First-principles data

According to r2SCAN, Ta3HfW2 (space group P4/mmm) has a volume of the unit cell (6 atoms) of 107.2 Å³.

At the PBE level, tetragonal BaPd2P2 (space group No. 123) shows a volume of the unit cell of 105.2 Å³, a number of atoms in the cell of 5 and a volume per atom of 21.05 Å³.

At the PBEsol level, CdCr2Se4 spinel shows a volume of the unit cell (Z = 8) of 1220 Å³ and a volume per atom of 21.78 Å³.

At the r2SCAN+rVV10 level, In4SbAsP2 (space group I-42m) shows a volume of the unit cell of 451.8 Å³ and a number of atoms in the cell of 16.

According to PBEsol, YFe2 (space group Fd-3m) has a volume of the unit cell (Z = 8) of 363.8 Å³ and a volume per atom of 15.16 Å³.

According to AM05, cubic NiO has a volume of the unit cell of 69.76 Å³ and a number of atoms in the cell of 8.

According to r2SCAN+D3(BJ), tetragonal BiOBr (space group P4/nmm) has a volume of the unit cell (6 atoms) of 125.7 Å³.

At the HSE06+D3(BJ) level, monoclinic Sc3HF2Br3I3 (space group No. 8) shows a volume of the unit cell of 519.5 Å³ and a number of atoms in the cell of 24.